[r²SCAN+rVV10, from the optical spectrum] CaTe3Y2 (space group Immm): conduction-electron plasma energy = 4.41 eV
[PBE+D3(BJ)] ordered InSe0.5S0.5 (space group P6_3mc), isolated sheet, 2 layers: energy of cleavage = 0.31 J/m²
[PBE+U] Mn2NiO4 (space group Imma): formation energy = -1.73 eV/atom
[GGA-PBEsol] hcp Ca, started as hcp (remark: doubtful): e-ph resistivity at 300 K (I ∥ ab) = 9.569 micro-ohm cm, electron-phonon coupling strength λ = 0.077; vs lab value: Ca (fcc, Fm-3m): resistivity = 3.43 μΩ cm (273 K)